{"formula": "cubic BeS(110) on a trigonal SiO2(01-11) substrate", "xc": "r2SCAN+rVV10 with HSE06 band edges", "valence band offset (BeS relative to SiO2) [eV]": 1.67, "conduction band offset (BeS relative to SiO2) [eV]": -2.12}
{"formula": "I4/mmm Ba4Sb2O(001) on P-4m2 AlInAs2(001) [zincblende (100)]", "xc": "r2SCAN+rVV10 with HSE06 band edges", "valence band offset (Ba4Sb2O relative to AlInAs2) [eV]": 0.41, "conduction band offset (Ba4Sb2O relative to AlInAs2) [eV]": -0.03}
{"formula": "tetragonal AgGaSe2(103) on a chalcopyrite CuAlTe2(103) substrate", "xc": "r2SCAN+rVV10 with dielectric-dependent hybrid r2SCAN band edges", "remark": "not checked against measurements", "valence band offset (AgGaSe2 relative to CuAlTe2) [eV]": -0.72, "conduction band offset (AgGaSe2 relative to CuAlTe2) [eV]": -1.34}
{"formula": "perovskite GdScO3(001) on a cubic BAs(110) substrate", "xc": "r2SCAN+rVV10 with HSE06 band edges", "remark": "4f levels left out", "valence band offset (GdScO3 relative to BAs) [eV]": -4.53, "conduction band offset (GdScO3 relative to BAs) [eV]": 0.00}